Simulation summary

| Formula | Symmetry | System | Method | Remark | Result | measured |
|---|---|---|---|---|---|---|
| scheelite-type HfGeO₄ | - | +1.2% biaxial strain in the (001) plane | DFT-r2SCAN | - | lattice constant a 4.913 Å; lattice constant c 10.42 Å; density 8.326 g/cm³; mean distance to the nearest neighbour 1.842 Å; shortest distance from Hf to its first shell of neighbours 2.152 Å; longest distance from Hf to its first shell of neighbours 2.251 Å | unstrained HfGeO4 (scheelite, I41/a): a = 4.85, c = 10.5 Å |
| MgO | Fm-3m, No. 225 | +1.5% uniaxial strain along [111] | DFT-HSE06 | - | calculated band gap 6.40 eV | unstrained MgO (rock-salt, Fm-3m): band gap = 7.8 eV (approximate) |
| pyrite-type SnO₂ | - | S substitutional on O (SO) | r2SCAN with HSE06 band edges | further charges may be stable | transition level above valence band (+4/+2) 1.27 eV; transition level below conduction band (+4/+2) 1.30 eV; transition level above valence band (+2/0) 2.20 eV; transition level below conduction band (+2/0) 0.37 eV | - |
| NbCr2Se6 | C2/m | sheet, 1 layer | rVV10 | - | cleavage energy 0.50 J/m2 | - |
| AgCd₂InS₄ | I-42m, No. 121 | Cd on the In site (CdIn), in the growth that favours it most | r2SCAN+rVV10 with HSE06 band edges | - | formation energy with Fermi level at valence band top (charge +1) 1.73 eV; formation energy with Fermi level at valence band top (charge 0) 1.37 eV; formation energy with Fermi level at valence band top (charge -1) 1.50 eV | - |
| Sc3Sb2 | R-3m | on the lattice of Sc3Bi2 | DFT-PBEsol | - | lowest optical phonon at the zone centre (negative if imaginary) 49.71 cm⁻¹ | - |
| tetragonal LaBiOS₂ | - | - | HSE06+SOC | - | undoped conductivity over relaxation time (a, 600 K) 0.041 ×10¹⁸ per Ω m s; undoped conductivity over relaxation time (a, 900 K) 0.53 ×10¹⁸ per Ω m s | - |
| Cu₂MgSiSe₂S₂ | Fmm2, No. 42 | P substitutional on Si (PSi) | r2SCAN with HSE06 band edges | - | emission width at 300 K (hole capture at charge 0) 0.33 eV | - |
| Na₅AmNbP₄ | Cc, No. 9 | - | DFT-r2SCAN | - | net moment 0.64 μB/atom | - |
| SmDy₃S₆ | P2₁/m, No. 11 | - | DFT-r2SCAN | - | energy of formation -2.42 eV/atom | - |
| ScNi on InAlAs2(110) | - | - | DFT-r2SCAN | - | interface energy -0.50 J/m² | - |
| NaTcF6 | R-3 | - | DFT-r2SCAN | - | site moments (Tc) 1.10 μB; site moments (F) 0.05 μB | - |
| BaCl2 | P-62m | - | r2SCAN+rVV10 | - | rms displacement at 298 K (Ba, c) 0.120 Å; rms displacement at 298 K (Ba, perpendicular to c) 0.117 Å; rms displacement at 298 K (Cl, c) 0.132 Å; rms displacement at 298 K (Cl, perpendicular to c) 0.131 Å | - |
| Sc₄SnPTe₂ | P2/m, No. 10 | - | MACE-MPA-0 (machine-learned potential) | without LO-TO splitting | top optical phonon 273 cm-1 | - |
| CaYCo | Cmcm, No. 63 | - | DFT-r2SCAN | - | elastic constant (C11) 70.0 GPa; elastic constant (C12) 26.2 GPa; elastic constant (C13) 21.3 GPa; elastic constant (C22) 33.5 GPa; elastic constant (C23) 21.6 GPa; elastic constant (C33) 72.2 GPa | - |
| MnC₆O₂N₆H₈ | C2/m, No. 12 | - | r2SCAN+rVV10 | - | energy above hull 295 meV/atom; cohesive energy 4.66 eV/atom; density 1.66 g/cm³ | - |